{"formula": "Sc3ZnGa2", "sg": "P4/mmm", "xc": "HSEsol", "DOS within ~0.2 eV of EF [states/eV per atom]": 0.384}
{"formula": "ReNiZn4Cd2", "sg": "P4/mmm", "xc": "vdW-DF-cx", "DOS within ~0.2 eV of EF [states/eV per atom]": 0.402}
{"formula": "CuO", "sg": "Cmce", "case": "+1% uniaxial strain along [100]", "xc": "r²SCAN", "DOS within ~0.2 eV of EF [states/eV per atom]": 0.613, "E(ε) − E(0) [meV/atom]": 0.875, "uniaxial stress (tension positive) [GPa]": 2.448}
{"formula": "Hf3Sn", "sg": "Pm-3n", "xc": "HSE12s", "DOS within ~0.2 eV of EF [states/eV per atom]": 0.931}
{"formula": "BaLaPd2As2", "sg": "P-3m1", "xc": "HSE", "DOS within ~0.2 eV of EF [states/eV per atom]": 0.208}
{"formula": "LaCu2Zn4 (101)", "sg": "I4/mmm", "case": "8.0 Å thick layer", "xc": "HSE", "DOS within ~0.2 eV of EF [states/eV per atom]": 0.450}
{"formula": "TaMoN (101)", "sg": "P4/nmm", "case": "11.4 Å thick layer", "xc": "optB88-vdW", "remark": "doubtful", "DOS within ~0.2 eV of EF [states/eV per atom]": 0.533}
{"formula": "TiNbMo6", "sg": "P4/mmm", "case": "+1.5% shear, axes [110] and [001]", "xc": "GGA-PBEsol", "DOS within ~0.2 eV of EF [states/eV per atom]": 0.602, "E(ε) − E(0) [meV/atom]": 0.885, "shear component of the stress tensor [GPa]": 1.158}
{"formula": "CuPtCo2O4", "sg": "P2/m", "xc": "GGA-PBEsol", "DOS within ~0.2 eV of EF [states/eV per atom]": 0.323}
{"formula": "Fe3PtB2", "sg": "Fmm2", "xc": "r²SCAN", "DOS within ~0.2 eV of EF [states/eV per atom]": 0.398, "degree of spin polarisation around EF [%]": -48.73, "highest spin moment of any atom [Bohr magnetons]": 2.705}
{"formula": "Co4AuSn5", "sg": "P4/mmm", "xc": "MS-PBEl", "DOS within ~0.2 eV of EF [states/eV per atom]": 0.536, "degree of spin polarisation around EF [%]": -8.57, "highest spin moment of any atom [Bohr magnetons]": 1.059}
{"formula": "NiPt3", "sg": "Pm-3m", "case": "lattice parameters set to NiCd3 values", "xc": "LDA (VWN)", "DOS within ~0.2 eV of EF [states/eV per atom]": 2.067, "degree of spin polarisation around EF [%]": -46.40, "highest spin moment of any atom [Bohr magnetons]": 0.879}
{"formula": "Co2SnSi2", "sg": "P-3m1", "xc": "LDA", "DOS within ~0.2 eV of EF [states/eV per atom]": 0.406}
{"formula": "Cr3Ir", "sg": "Pm-3n", "xc": "r2SCAN-L", "DOS within ~0.2 eV of EF [states/eV per atom]": 1.501}
{"formula": "YPt2Al (11-20)", "sg": "R-3m", "case": "8.7 Å thick layer", "xc": "rev-vdW-DF2", "DOS within ~0.2 eV of EF [states/eV per atom]": 0.542}
{"formula": "BaNiSnGe2", "sg": "I4mm", "xc": "r²SCAN", "DOS within ~0.2 eV of EF [states/eV per atom]": 0.396, "unscreened plasma energy averaged over polarisation directions [eV]": 4.777, "Drude ħω_p (ab-plane component) [eV]": 5.169, "ωp ∥ c [eV]": 3.875, "direction-averaged ρλ [10⁻¹⁶ Ω m²]": 16.03, "ρ0λ within the basal plane [10⁻¹⁶ Ω m²]": 13.94}